With PBEsol, we obtain for hcp Fe (P63/mmc) a unit cell volume of 19.58 Å³ and a number of atoms in the cell of 2.

Calculations on TlO₃Cl (R3m, #160) with r²SCAN yield a cell volume (hexagonal axes, 15 atoms) of 253.4 Å³ and a volume per atom of 16.89 Å³.